Computed values

## BaFe2GeSe6 in P1
r2SCAN results
energy of formation: -0.78 eV per atom